First-principles data

cubic InCoIrHf (space group F-43m, #216), (110) facet, 9.0 Å thick | HSE | average DOS within approximately ±0.2 eV of the Fermi level: 0.263 states/eV per atom | spin polarisation near the Fermi level: 41.43 % | maximum site-projected spin moment: 1.704 Bohr magnetons
cubic Zn<sub>3</sub>Sn (space group Pm-3m, #221), at the lattice parameters of SnNi<sub>3</sub> | DFT-LDA | average DOS within approximately ±0.2 eV of the Fermi level: 0.214 states/eV per atom | mean carrier speed at the Fermi energy: 17.66 10⁵ m/s | Hill shear modulus: 92.50 GPa | E<sub>Hill</sub>: 254.9 GPa | elastic stiffness constant C<sub>11</sub>: 533.4 GPa | elastic stiffness constant C<sub>12</sub>: 254.3 GPa
cubic PdAuZrMg (space group F-43m, #216) | r²SCAN | average DOS within approximately ±0.2 eV of the Fermi level: 0.642 states/eV per atom | mean carrier speed at the Fermi energy: 5.277 10⁵ m/s
orthorhombic GaCuRhCa<sub>2</sub> (space group Imm2, #44), pressure: 2 GPa | DFT-LDA | average DOS within approximately ±0.2 eV of the Fermi level: 0.518 states/eV per atom